[PBEsol] PtIrNi2Si2 (space group P3m1): average volume per atom = 12.9 Å3/atom
[r2SCAN+rVV10 shifted to the HSE06 gap] Cu₂Mg₂Ca₃Sb₄ (space group P3̄m1, #164): calculated optical absorption onset relative to Eg = 1.18 eV, direct absorption onset at α = 10 μm⁻¹ = 2.28 eV, α_direct at λ = 589 nm = 3.7 per μm, ideal solar cell efficiency for a 0.5 μm thick absorber with direct absorption only = 5.8 %
[r2SCAN] LiSbO₃ (space group R3c, #161): bulk modulus = 151 GPa
[r2SCAN] cubic antiperovskite CuNi₃N, elements: metals: minimum swap energy ΔE_swap over pairs of unlike atoms = 0.84 eV